Simulation summary

At the r²SCAN+rVV10 level, a two-dimensional crystal of Ni5Se2Sn (space group I4/mmm) (1L) shows an energy of cleavage of 0.5 J/m^2.
At the r2SCAN meta-GGA level, ordered FeTe0.5S1.5 (space group Pm) shows a magnetization M of 0.0 μB/atom.
At the r2SCAN meta-GGA level, Ti2V2W3 (space group R-3m) shows an abs(CQ) for V of 0.312 MHz and a max. NQR freq. (V) of 0.067 MHz.
According to r²SCAN+rVV10, C12H15N2O4Re (space group P-1) has a theoretical Eg (direct) of 3.97 eV and a theoretical band-gap energy (incl. SOC) of 3.95 eV.
At the r2SCAN meta-GGA level, AgF6RuTl (space group C2) shows a mean Bader charge on thallium atoms of 0.94 e, a mean Bader charge on silver atoms of 0.81 e, a mean Bader charge on ruthenium atoms of 2.19 e and a mean Bader charge on fluorine atoms of -0.66 e.
According to HISS, CeY2In3 (space group P4/mmm) has a density of electronic states g(E) within roughly 0.2 eV on either side of the Fermi level of 0.441 states/eV per atom, a spin polarisation near the Fermi level of 10.24 % and a highest spin moment of any atom of 1.216 μ_B.
According to r2SCAN meta-GGA, Ce2Ga10Pd (space group I4/mmm) has a theoretical bandgap energy of 0.0 eV.
At the HSE06 hybrid DFT level, Gd3OZr (space group P-4m2) (-4.5% strain applied along the [001] axis) shows a density of electronic states g(E) within roughly 0.4 eV on either side of the Fermi level of 0.642 states/eV per atom, a highest spin moment of any atom of 7.164 μ_B, a strain-induced change in total energy of 14.80 meV atom⁻¹ and an applied uniaxial stress (σ > 0 for tension) of -4.555 GPa.
At the DFT (PBEsol) level, a Bi-on-Cu substitution in chalcopyrite BCuSe2 (1 out of 10) shows an energy of substitution of 3.9 eV.
According to RPA+ on r²SCAN's orbitals, diffusion of O-site N via O vacancies in α-quartz GeO2 (charge state -1) (remark: At the highest saddle the closed shell isn't the lowest electronic state; this method missed its lab check) has a barrier to long-range migration in 3D of 3.50 eV.
At the r²SCAN+rVV10 level, CsEu2I5 (space group P21/c) shows a shear modulus of 10.9 GPa, a modulus of elasticity in tension of 27.9 GPa, a Poisson's ratio of 0.28, a mass per unit volume of 5.50 g/cc, a bulk modulus (K) of 20.6 GPa and an elastic anisotropy (universal index) of 0.16.
According to r2SCAN meta-GGA, Ni3YZn2 (space group Cmmm) has a mean Bader charge on yttrium atoms of 1.69 e, a mean Bader charge on nickel atoms of -0.49 e and a mean Bader charge on zinc atoms of -0.11 e.
At the r2SCAN meta-GGA level, Ti6CuSn2 (space group P-62m) shows a ΔHf of -0.2 eV atom⁻¹.
According to r²SCAN+rVV10, GePtS3 (space group C2/m) has an elastic constant C46 of 0.1 GPa.
According to r2SCAN meta-GGA, Ag2TiTe3O12 (space group C2/m) (remark: has imaginary modes) has a maximum imaginary frequency in the phonon spectrum (given as negative) of -11 cm^-1 and a largest phonon frequency in the Brillouin zone of 890 cm^-1.
According to HSE06 hybrid DFT, MgO8V4 (space group Imm2) has a largest atomic magnetic moment of 1.46 μ_B, a μ_0M_s of 0.00 T and an energy by which FM order is favored over the best competing order of -11 meV per magnetic atom.